Calculated properties

orthorhombic SnRu<sub>4</sub>Nb<sub>3</sub> (space group Pmma, No. 51)
functional: DFT (r2SCAN)
size of the spin moment per ruthenium atom with spin-orbit interaction included: 0.15 μ_B
total spin mag. moment incl. SO coupling: 0.63 μB per formula unit

hexagonal NaAmO<sub>5</sub>C (space group P6<sub>3</sub>/mmc, No. 194)
functional: DFT (r2SCAN)
size of the spin moment per americium atom with spin-orbit interaction included: 3.27 μ_B
total spin mag. moment incl. SO coupling: 3.90 μB per formula unit

tetragonal Pb<sub>2</sub>CuO<sub>4</sub>H<sub>4</sub>Cl<sub>2</sub> (space group P4mm, No. 99)
functional: r²SCAN+rVV10
size of the spin moment per copper atom with spin-orbit interaction included: 0.69 μ_B

orthorhombic CmTiO<sub>3</sub> (space group Pnma, No. 62)
functional: r²SCAN+U
Cm spin moment magnitude (with SOC): 6.17 μ_B
size of the spin moment per titanium atom with spin-orbit interaction included: 0.65 μ_B
total spin mag. moment incl. SO coupling: 5.83 μB per formula unit